{"compound": "Na2MnRh2S6", "space_group": "C2/m", "method": "r2SCAN meta-GGA", "second-order elastic constant C46 [GPa]": 8.8}